{"formula": "zirconium molybdenum oxide ZrMo₂O₈", "sg": "P3̄m1, No. 164", "case": "-2% [112̄0] uniaxial strain", "xc": "LDA", "calculated Eg (direct) [eV]": 2.923}
{"formula": "lithium tantalum oxide LiTaO₃", "sg": "Pm3̄m, No. 221", "xc": "HSE06", "calculated Eg (direct) [eV]": 4.659, "experimental value": "LiTaO3 (R3c): smallest direct gap = 4.9 eV (298 K)"}